Within RPBE, Mn₃Co₂IrGe₆ (Cmmm, no. 65) (remark: doubtful: it includes the strain energy of another functional's geometry) is found to have a formation energy referenced to the P6/mmm phases of MnCoGe₂ and MnIrGe₂ of -19.64 meV/atom.